Simulation summary

* RhCo (C2/m), (100) surface, 16.6 Å film: LDA net magnetic moment μ 1.04 μ_B/atom
* NiCoF6 (C2/m): r²SCAN+U mass density 4.02 g/cm^3, ΔE vs. competing phases 32 meV/atom